Simulation summary

| Crystal | Space group | Theory | Result |
|---|---|---|---|
| Ti6CuAl | No. 200 | DFT (r2SCAN) | density 4.91 g/cm³; energy above competing phases 56 meV/atom; cohesive energy 4.59 eV/atom; states at Fermi level 0.94 per eV per atom |
| CdMn2SnS4 | No. 65 | DFT (r2SCAN) | volume 20.1 Å³ per atom |
| La5Au2Sn | I4/mcm | DFT (PBE) | largest atomic moment 0.05 μB; magnetisation 0.03 T; size of the spin polarisation at Fermi level 1 % |
| LuZrReZn | No. 99 | r2SCAN+rVV10 | energy of formation -0.24 eV per atom |